Simulation summary

crystal & space group & system & theory & result \\
\hline
CdNaAs & Pnma, No. 62 & Cd$_{\mathrm{Na}}$, at the chemical potential limit most favorable to the defect & r2SCAN with HSE06 band edges & midgap formation energy 0.23 eV \\
Sc$_2$N & P6$_3$mc, No. 186 & ε$_{biax}$ = +1.2% in the (11-20) plane & OFR2 & mean density of states in a window of roughly ±0.2 eV centred on E$_F$ 0.747 states/eV per atom; strain energy 2.862 meV/atom; mean in-plane stress σ$_∥$ (positive = tensile) 2.688 GPa \\
IrRhNbTa & I-4m2, No. 119 & - & DFT-r2SCAN & nearest-neighbour bond length d(Nb–Rh) 2.79 Å; nearest-neighbour bond length d(Ta–Ir) 2.79 Å; nearest-neighbour bond length d(Ta–Rh) 2.79 Å \\
PuAcLiO$_5$ & C2/c, No. 15 & - & r2SCAN+U & largest local spin moment inside an integration sphere 2.00 μ_B; min E(other magnetic orders) − min E(altermagnetic orders) -7.8 meV per magnetic atom \\